{"compound": "cubic BiCuSn", "space_group": "F-43m", "system": "under 4.5 GPa pressure", "method": "PBEsol+D3(BJ)", "lowest Γ-point phonon frequency excluding acoustic modes (imaginary reported as negative) [1/cm]": 112.8}
{"compound": "Mg3VO4", "space_group": "P2/c", "system": "-2.4% biaxial strain in the (100) plane", "method": "PET-OMat-S (machine-learned potential)", "lowest Γ-point phonon frequency excluding acoustic modes (imaginary reported as negative) [1/cm]": 241.5}
{"compound": "BaCa2P2", "space_group": "P-3m1", "system": "+3% uniaxial strain along [11-20]", "method": "r2SCAN", "lowest Γ-point phonon frequency excluding acoustic modes (imaginary reported as negative) [1/cm]": 77.56, "direction-averaged optical dielectric constant": 6.097, "static refractive index n(0) averaged over directions": 2.469}
{"compound": "tetragonal AgCLu2Ru", "space_group": "P4/mmm", "method": "PBEsol", "lowest Γ-point phonon frequency excluding acoustic modes (imaginary reported as negative) [1/cm]": 62.57}
{"compound": "Ba2CuAgCd2S5", "space_group": "Cm", "system": "+1.5% biaxial strain in the (001) plane", "method": "MACE-MPA-0+D3(BJ) (machine-learned potential)", "lowest Γ-point phonon frequency excluding acoustic modes (imaginary reported as negative) [1/cm]": 41.23}
{"compound": "monoclinic AlLuO7Si2", "space_group": "C2", "method": "r2SCAN", "lowest Γ-point phonon frequency excluding acoustic modes (imaginary reported as negative) [1/cm]": 86.89, "direction-averaged optical dielectric constant": 3.083, "static refractive index n(0) averaged over directions": 1.756}
{"compound": "tetragonal LaPt2TiZn", "space_group": "I-4m2", "system": "(100) in-plane biaxial strain of +1.5%", "method": "SevenNet-l3i5 (machine-learned potential)", "lowest Γ-point phonon frequency excluding acoustic modes (imaginary reported as negative) [1/cm]": 49.13}
{"compound": "SnPb2CGe2", "space_group": "I-4m2", "system": "+5.4% shear strain between [001] and [110]", "method": "WC", "lowest Γ-point phonon frequency excluding acoustic modes (imaginary reported as negative) [1/cm]": 34.53}
{"compound": "tetragonal Pd7Ti", "space_group": "I4/mmm", "method": "PET-OMAD-S (machine-learned potential)", "lowest Γ-point phonon frequency excluding acoustic modes (imaginary reported as negative) [1/cm]": 107.1}
{"compound": "tetragonal Ga2MgSrZn", "space_group": "I-4m2", "system": "under 2 GPa pressure", "method": "PBEsol", "lowest Γ-point phonon frequency excluding acoustic modes (imaginary reported as negative) [1/cm]": 95.15}
{"compound": "orthorhombic PbSSe3Zn3", "space_group": "Pmm2", "method": "r2SCAN", "lowest Γ-point phonon frequency excluding acoustic modes (imaginary reported as negative) [1/cm]": 22.88, "direction-averaged optical dielectric constant": 6.968, "static refractive index n(0) averaged over directions": 2.640}
{"compound": "cubic AgCuInSc", "space_group": "F-43m", "system": "(001) in-plane biaxial strain of -2%", "method": "PET-OMat-S (machine-learned potential)", "lowest Γ-point phonon frequency excluding acoustic modes (imaginary reported as negative) [1/cm]": 101.1}
{"compound": "cubic BaFeO3", "system": "under biaxial strain of +2.4% in the (111) plane, other dimensions fixed", "method": "PET-OMat-S (machine-learned potential)", "lowest Γ-point phonon frequency excluding acoustic modes (imaginary reported as negative) [1/cm]": 143.4}
{"compound": "hexagonal CFO3RbSr", "space_group": "P-6m2", "method": "r2SCAN+D3(BJ)-ATM", "lowest Γ-point phonon frequency excluding acoustic modes (imaginary reported as negative) [1/cm]": 92.43, "direction-averaged optical dielectric constant": 2.321, "static refractive index n(0) averaged over directions": 1.523, "birefringence n∥ − n⊥ relative to the optic axis": -0.104}
{"compound": "trigonal BCd2", "space_group": "P-3m1", "method": "PET-OMat-S (machine-learned potential)", "lowest Γ-point phonon frequency excluding acoustic modes (imaginary reported as negative) [1/cm]": 31.05}
{"compound": "Cd3Zn2STe4", "space_group": "Cm", "system": "-3.6% biaxial strain in the (010) plane, other dimensions held", "method": "Stillinger-Weber (force field)", "lowest Γ-point phonon frequency excluding acoustic modes (imaginary reported as negative) [1/cm]": 57.65}
{"compound": "trigonal NOSb", "space_group": "P32", "method": "r2SCAN", "lowest Γ-point phonon frequency excluding acoustic modes (imaginary reported as negative) [1/cm]": 111.5}
{"compound": "orthorhombic Al6Ni3Pt2Ti", "space_group": "Amm2", "method": "PET-OMat-S (machine-learned potential)", "lowest Γ-point phonon frequency excluding acoustic modes (imaginary reported as negative) [1/cm]": 50.56}
{"compound": "cubic Al2CuIr", "space_group": "Fm-3m", "method": "PET-OMat-S (machine-learned potential)", "lowest Γ-point phonon frequency excluding acoustic modes (imaginary reported as negative) [1/cm]": 116.6}
{"compound": "2H delafossite silver aluminium oxide", "system": "(11-20) in-plane biaxial strain of -0.75%", "method": "PBEsol", "lowest Γ-point phonon frequency excluding acoustic modes (imaginary reported as negative) [1/cm]": 46.65, "direction-averaged optical dielectric constant": 6.013, "static refractive index n(0) averaged over directions": 2.452}
{"compound": "cubic CuPd2Zn", "space_group": "Fm-3m", "system": "(110) in-plane biaxial strain of -0.8%", "method": "HSE03", "lowest Γ-point phonon frequency excluding acoustic modes (imaginary reported as negative) [1/cm]": 152.6}
{"compound": "In2Al2SbAs3", "space_group": "P-4m2", "system": "-1.5% uniaxial strain along [001]", "method": "MACE-MPA-0 (machine-learned potential)", "lowest Γ-point phonon frequency excluding acoustic modes (imaginary reported as negative) [1/cm]": 44.00}
{"compound": "monoclinic Cu2HgSSnTe3", "space_group": "Cm", "system": "under 1.5 GPa pressure", "method": "r2SCAN", "lowest Γ-point phonon frequency excluding acoustic modes (imaginary reported as negative) [1/cm]": 34.13}
{"compound": "rhombohedral AlN5Sc2Y2", "space_group": "R3m", "system": "-1% [1-100] uniaxial strain", "method": "HSE06", "lowest Γ-point phonon frequency excluding acoustic modes (imaginary reported as negative) [1/cm]": 104.6}
{"compound": "rhombohedral CrF6Y", "space_group": "R-3", "method": "PET-OMat-S (machine-learned potential)", "lowest Γ-point phonon frequency excluding acoustic modes (imaginary reported as negative) [1/cm]": 28.55}
{"compound": "tetragonal CGe4Si5", "space_group": "I-4m2", "method": "r2SCAN", "lowest Γ-point phonon frequency excluding acoustic modes (imaginary reported as negative) [1/cm]": 84.83}
{"compound": "tetragonal AuMnSb", "space_group": "P4/nmm", "method": "r2SCAN", "remark": "not the ground state; doubtful", "lowest Γ-point phonon frequency excluding acoustic modes (imaginary reported as negative) [1/cm]": -33.23}
{"compound": "BeHgZnTe3", "space_group": "Imm2", "method": "r2SCAN", "lowest Γ-point phonon frequency excluding acoustic modes (imaginary reported as negative) [1/cm]": 28.27, "mean phonon thermal conductivity κph at a temperature of 300 K [W/m-K]": 2.393, "κl,avg (300 K, no isotope scattering) [W/m-K]": 2.433}
{"compound": "orthorhombic CaO2Sr", "space_group": "Pnma", "method": "SevenNet-0 (machine-learned potential)", "lowest Γ-point phonon frequency excluding acoustic modes (imaginary reported as negative) [1/cm]": 25.80}
{"compound": "InGa3Sb3As", "space_group": "Pmm2", "system": "-0.75% uniaxial strain along [100]", "method": "r2SCAN", "lowest Γ-point phonon frequency excluding acoustic modes (imaginary reported as negative) [1/cm]": 42.95}
{"compound": "orthorhombic ScSn", "space_group": "Cmcm", "method": "r2SCAN", "lowest Γ-point phonon frequency excluding acoustic modes (imaginary reported as negative) [1/cm]": 72.03}
{"compound": "CsNbO3", "space_group": "P4mm", "method": "PBEsol", "lowest Γ-point phonon frequency excluding acoustic modes (imaginary reported as negative) [1/cm]": 88.64, "direction-averaged optical dielectric constant": 4.322, "static refractive index n(0) averaged over directions": 2.079, "birefringence n∥ − n⊥ relative to the optic axis": -0.299}